{"formula": "AuPd2", "sg": "I4/mmm, No. 139", "case": "neutral boron in an interstitial position, palladium-rich, 27 atoms/cell", "xc": "r2SCAN+SOC", "remark": "doubtful", "formation energy [eV]": -0.83}
{"formula": "Al2Ir", "sg": "Pnma, No. 62", "case": "neutral iridium vacancy, Ir-rich conditions", "xc": "r²SCAN", "formation energy [eV]": 3.27}
{"formula": "GaMgPt5", "sg": "P4/mmm, No. 123", "case": "neutral platinum vacancy (12-fold site), 28-atom supercell, referenced to the pure elements", "xc": "N12", "remark": "doubtful: it includes the strain energy of another functional's geometry", "formation energy [eV]": 1.33}
{"formula": "γ-sodium ferrite", "case": "neutral iron vacancy, Fe-rich conditions", "xc": "r2SCAN+U", "formation energy [eV]": 7.81}
{"formula": "CdO4Sn3", "sg": "P2_1/m, No. 11", "case": "neutral antisite tin on the cadmium sublattice, 32-atom supercell, referenced to the pure elements", "xc": "optB86b-vdW", "remark": "doubtful: it includes the strain energy of another functional's geometry", "formation energy [eV]": -1.73}
{"formula": "Co2Hf3Si3", "sg": "Cmcm, No. 63", "case": "neutral hafnium vacancy, 4c site (0, 0.13, 0.25), under Hf-rich conditions", "xc": "r²SCAN", "formation energy [eV]": 3.75}
{"formula": "gadolinium titanate pyrochlore", "case": "neutral gadolinium vacancy, Gd-rich conditions", "xc": "r²SCAN", "formation energy [eV]": 12.21}
{"formula": "scheelite-type barium tungstate", "sg": "I4_1/a, No. 88", "case": "neutral fluorine in an interstitial position, 24-atom supercell, referenced to the pure elements", "xc": "HSE", "remark": "doubtful: it includes the strain energy of another functional's geometry", "formation energy [eV]": -0.28}
{"formula": "Ru6CoCuAl8", "sg": "P4/mmm", "case": "neutral Ru vacancy (site 1 of 4), 32-atom cell, from the pure elements", "xc": "N12", "formation energy [eV]": 1.65}
{"formula": "nickel bismuthide (NiBi)", "sg": "Cmcm, No. 63", "case": "neutral nickel vacancy, Ni-rich conditions", "xc": "r²SCAN", "formation energy [eV]": -0.33}
{"formula": "AgCrO8S2", "sg": "C2/m, No. 12", "case": "neutral oxygen vacancy, O-rich conditions", "xc": "r2SCAN+rVV10", "formation energy [eV]": 2.47}
{"formula": "AsBi2S2", "sg": "C2/m, No. 12", "case": "neutral sulfur vacancy, 4i site at (0.33, 0, 0.42), S-rich conditions", "xc": "r2SCAN+rVV10", "formation energy [eV]": 1.67}
{"formula": "orthorhombic zinc silicon nitride", "sg": "Pna2_1, No. 33", "case": "neutral zinc vacancy, Zn-rich conditions", "xc": "r²SCAN", "formation energy [eV]": 5.21}
{"formula": "In2OY4", "sg": "P2_1/m, No. 11", "case": "neutral indium vacancy, 2e (0.69, 0.25, 0.03), In-rich environment", "xc": "r²SCAN", "formation energy [eV]": 2.41}
{"formula": "HfLi2N3Sc", "sg": "P2_1/m, No. 11", "case": "neutral nitrogen vacancy, N-rich conditions", "xc": "r²SCAN", "formation energy [eV]": 4.31}
{"formula": "C2Ta3", "sg": "R-3m, No. 166", "case": "neutral tantalum vacancy, 3a site (0, 0, 0), Ta-rich conditions", "xc": "r²SCAN", "formation energy [eV]": 4.09}
{"formula": "Mo2S8TiW", "sg": "Pmm2, No. 25", "case": "neutral molybdenum interstitial, 24-atom supercell, referenced to the pure elements", "xc": "OFR2", "remark": "doubtful: it includes the strain energy of another functional's geometry", "formation energy [eV]": 0.24}
{"formula": "Nb3Ta2Zr", "sg": "P4/mmm, No. 123", "case": "neutral zirconium vacancy, 24-atom supercell, referenced to the pure elements", "xc": "r²SCAN", "formation energy [eV]": 3.12}
{"formula": "ordered Ba0.0625Sr0.9375", "sg": "P4/mmm, No. 123", "case": "neutral strontium vacancy (site 3 of 7), strontium-rich, 32 atoms/cell", "xc": "optB88-vdW", "remark": "doubtful: it includes the strain energy of another functional's geometry", "formation energy [eV]": 1.11}
{"formula": "Bi2O16Te2W3", "sg": "C2/c, No. 15", "case": "neutral tellurium vacancy, Te-rich conditions", "xc": "r2SCAN+rVV10", "formation energy [eV]": 5.22}
{"formula": "barium magnesium disilicate (Ba2MgSi2O7)", "sg": "P-42_1m, No. 113", "case": "neutral magnesium vacancy, Mg-rich conditions", "xc": "r²SCAN", "formation energy [eV]": 10.36}
{"formula": "Ga3La2Pt4Si", "sg": "P-4m2, No. 115", "case": "neutral antisite lanthanum on the gallium sublattice (4-fold site), 30-atom supercell, referenced to the pure elements", "xc": "GGA-PBEsol", "formation energy [eV]": 1.70}
{"formula": "AlCHf2 MAX phase", "sg": "P6_3/mmc, No. 194", "case": "neutral carbon vacancy, C-rich conditions", "xc": "r²SCAN", "formation energy [eV]": 3.58}
{"formula": "Cd2MgSeTe2", "sg": "C2, No. 5", "case": "neutral cadmium interstitial, 24-atom supercell, referenced to the pure elements", "xc": "LDA", "remark": "doubtful: it includes the strain energy of another functional's geometry", "formation energy [eV]": 0.94}